r²SCAN run on rhombohedral LiO3Sb (R-3) finished: unit-cell volume (hexagonal axes) = 337.5 Å³, number of atoms in the cell = 30, volume per atom = 11.25 Å³
r²SCAN run on trigonal BaO6PtSe (P312) finished: unit-cell volume = 130.1 Å³, number of atoms in the cell = 9